DFT results

When a ZrN/β-Ga2O3(-201) Schottky contact is calculated with DFT (r2SCAN), the interface energy is -1.53 J m⁻².
We ran DFT (r2SCAN) on a ScPt/3C-SiC(110) Schottky contact and found that its interface energy is 1.32 J m⁻².
When a Sc5Si3/Si(110) Schottky contact, with segregated P is calculated with DFT (r2SCAN), the interface energy is 0.18 J m⁻².
When a Mg/AlSb(001) Schottky contact is calculated with DFT (r2SCAN), the interface energy is 0.15 J m⁻².
We ran DFT (r2SCAN) on an Er3Si5/AlGaAs2(001) Schottky contact and found that its interface energy is -0.04 J m⁻².
We ran DFT (r2SCAN) on a ScRe2/SiGe(110) Schottky contact and found that its interface energy is 0.31 J m⁻².
We ran DFT (r2SCAN) on an YPt3/InGaAs2(110) Schottky contact and found that its interface energy is 0.21 J m⁻².
We ran DFT (r2SCAN) on a Mo/InGaP2(001) Schottky contact and found that its interface energy is 0.65 J m⁻².
We ran DFT (r2SCAN) on Ir on InAlP2(110) and found that its interface energy is 0.554 J m⁻².
When a CaAu5/Ge(110) Schottky contact is calculated with DFT (r2SCAN), the interface energy is 0.33 J m⁻².
When a PdCu3/InAlP2(001) Schottky contact is calculated with DFT (r2SCAN), the interface energy is 0.58 J m⁻².
We ran DFT (r2SCAN) on an ErSi/Si(100) Schottky contact, with segregated Hf and found that its interface energy is 0.70 J m⁻².